DFT results

According to HSE06, a gallium-for-silicon substitution adjacent to a germanium-for-silicon substitution in α-quartz SiO2 has an Eb (Ga_Si⁰ + Ge_Si⁰ -> (Ga_Si-Ge_Si)⁰, > 0 is attractive) of 0.05 eV.

At the r2SCAN level, the (001) face of Hf3Ge [P42/n] (terminated by Hf (out of HfGe) over Ge (out of HfGe), Hf, 2 Hf, Hf, HfGe and HfGe) shows an outward displacement of the outermost Hf atoms relative to the slab centre of -0.31 angstrom.

At the r2SCAN+rVV10 level, C16H15F3N2S [P-1] shows an energy above the convex hull of 226 meV/atom, a cohesive energy of 4.93 eV per atom and a calculated density of 1.52 g/cm3.

According to r2SCAN, CaLa5Ga6 [Cmmm] has a width of the photon-energy range with hyperbolic dispersion of 0.00 eV and a mean interband ε″ (800–2500 nm) of 32.

At the r2SCAN+rVV10 level, amorphous Si oxynitride with 27% N (remark: a learned potential made the glass) shows a mass density (ρ) of 2.53 g/cm3.

At the r2SCAN level, HfO2 [Pmn21] shows a vibrational free energy at 50 K of 68 meV/atom, a vibrational free energy at 100 K of 67 meV/atom, a vibrational free energy at 200 K of 58 meV/atom, a vibrational free energy at 298 K of 42 meV/atom, a vibrational free energy at 600 K of -43 meV/atom and a vibrational free energy at 1000 K of -210 meV/atom.

According to r2SCAN, Y3Mg2VS8 [R-3m] has a bulk/shear modulus ratio of 2.56, a longitudinal wave velocity of 5.74 km/s, a vt of 2.91 km/s, an average sound velocity of 3.26 km/s, a θ_Debye of 339 K and a minimum phonon thermal conductivity of 0.79 W/(m·K).

According to HSE06, Rb2TlCuF6 [Fm-3m] has a calculated Eg (direct) of 0.91 eV.

At the r2SCAN+rVV10 level, NbSeCl3 [P2/c] shows a ΔE(VB1–VB2) of 0.12 eV.

At the HSE06 level, Se on P's site in In4AsP3 [P-43m] (remark: further charges may be stable) shows a (+1/0) defect level above the top of the valence band of 1.14 eV and a (+1/0) defect level below the bottom of the conduction band of 0.00 eV.

At the r2SCAN level, Ni2SbTe [Pbcm] shows an unscreened free-carrier plasma energy ħω_p of 4.38 eV, a minimum unscreened ħω_p over polarizations of 4.13 eV, a lowest plasmon energy of 17.97 eV, a Q_LSP (−ε′/ε″) at 633 nm of 0.77, a solar absorptance at zero transmittance of 33 % and a daylight transmittance of a 10 nm film of 36 %.

At the HSE06 + spin-orbit coupling level, hole transport in BaAg2GeSe3S [P1] shows a thermopower at 900 K for a doping level of 1e+18 cm⁻³ of 518 μV/K, a thermopower at 900 K for a doping level of 1e+19 cm⁻³ of 324 μV/K and a thermopower at 900 K for a doping level of 1e+20 cm⁻³ of 146 μV/K.

According to MACE-MPA-0+D3(BJ) (machine-learned potential), Ga3PAs2 [P3m1] (+1.5% uniaxial strain along [0001]) has an atomic volume of 22 Å³/atom.

According to r2SCAN + spin-orbit coupling, electron transport in SrZn(SeO4)2 [R-3] has a thermopower at 300 K for a doping level of 1e+18 cm⁻³ of -397 μV/K, a thermopower at 300 K for a doping level of 1e+19 cm⁻³ of -207 μV/K and a thermopower at 300 K for a doping level of 1e+20 cm⁻³ of -66 μV/K.

At the HSE06 level, a carbon-for-gallium substitution adjacent to a carbon-for-gallium substitution in α-GaN shows a (+3/+2) defect level above the top of the valence band of 0.21 eV, a (+3/+2) defect level below the bottom of the conduction band of 2.98 eV, a (+2/+1) defect level above the top of the valence band of 2.50 eV, a (+2/+1) defect level below the bottom of the conduction band of 0.70 eV, a (+1/0) defect level above the top of the valence band of 2.62 eV and a (+1/0) defect level below the bottom of the conduction band of 0.58 eV.

According to r2SCAN+rVV10, Ni2IrTe6 [C2/m] has a mean Bader atomic volume of nickel of 12.7 Å3, a mean Bader atomic volume of iridium of 19.9 Å3 and a mean Bader atomic volume of tellurium of 27.4 Å3.

At the LDA level, Ga2TeSe [P-3m1] shows an atomic volume of 26 Å³/atom.

At the r2SCAN+rVV10 level, C17H11Cl2N3O [P-1] shows an atomic volume of 11 Å³/atom.

According to r2SCAN+rVV10, CaLaRh [P3m1] has a real part of the relative permittivity at 633 nm of -1.1 and an absorptive part ε2 of the complex permittivity for 633 nm light of 15.

According to HISS, schneiderhöhnite (Fe4As5O13) (remark: not the ground state) has a net magnetic moment μ of 0.9 μB/atom.

At the r2SCAN level, VMoCoPt [Pmmm] shows a plasma frequency of 5.12 eV, a Fermi velocity vF (rms) of 5.08 ×10⁵ m/s, a ρλ of 10.0 ×10⁻¹⁶ Ω m², a smallest intraband plasma frequency of 4.60 eV, a plasma frequency along the direction where it is highest of 5.62 eV and a ρλ along the most favorable axis of 8.05 ×10⁻¹⁶ Ω m².

According to r2SCAN, MgZr4In [Cmmm] has a product of resistivity and electron mean free path along the least favourable axis of 32.7 ×10⁻¹⁶ Ω m².

At the r2SCAN+DMFT at 600 K with a fixed double counting level, YFeRu [Imma] (double counting: fixed, bands: r2scan, kelvin: 600) shows a DMFT magnetic-ion character of the band-edge states (lesser of the two edge values, 0 if there is no gap or a broad band defines it) of 0.00 %.

At the PET-OMAD-S (machine-learned potential) level, SrAlSiP3 [P21] shows a bulk modulus B of 65 GPa.

At the r2SCAN level, wurtzite AlP (at 600 K) shows a lattice thermal conductivity along the a axis within a single 100 nm grain of 20 W/(m·K), a κL along b in a single 100 nm grain of 20 W/(m·K) and a κL along c in a single 100 nm grain of 19 W/(m·K).

According to WC, ZrTiSi [I4/mmm] (+2.4% biaxial strain in the (001) plane, other dimensions held) has a D(E) averaged from about 0.2 eV below to about 0.2 eV above EF of 1.089 states/eV per atom.

At the r2SCAN level, Sr2PdCuGa4 [Amm2] (remark: metallic, and in good metals electrons carry most of the heat) shows a bulk/shear modulus ratio of 2.05, a longitudinal wave velocity of 3.94 km/s, a vt of 2.14 km/s, an average sound velocity of 2.39 km/s, a θ_Debye of 256 K and a minimum phonon thermal conductivity of 0.59 W/(m·K).

At the r2SCAN+D3(BJ) level, TaMoS3Se [P3m1] shows a lowest q = 0 optical phonon frequency ν_opt (minus sign if imaginary) of 24.58 1/cm.

According to r2SCAN, La6CN3F2 [C2/m] has a bulk modulus B of 101 GPa.

According to r2SCAN+rVV10, Ba3Zn2Sb4 [C2/m] has a minimum Zn–Sb interatomic distance of 2.74 angstrom and a minimum Ba–Sb interatomic distance of 3.45 angstrom.

At the HSE06 level, C20H14F2 [P21/c] shows a calculated Eg (direct) of 3.16 eV and a bandgap calculated with spin–orbit coupling (SOC) of 3.12 eV.

As measured, ZnTe (F-43m) has a bulk modulus of 50 GPa. According to r2SCAN+rVV10, ZnTe [F-43m] has a bulk modulus B of 52 GPa.